formula	space group	method	result
AlSc₂N₃	Pmmm	r²SCAN	unit cell volume 126.1 Å³; number of atoms in the cell 12
Au₇Rb₃	Cmmm	r²SCAN	unit cell volume (20 atoms) 551.2 Å³; volume per atom 27.56 Å³
LaPtAl3	I4mm	BLYP	unit cell volume (10 atoms) 217.8 Å³
U₁₁N₉	C2/m	r²SCAN	unit cell volume (40 atoms) 619.6 Å³; volume per atom 15.49 Å³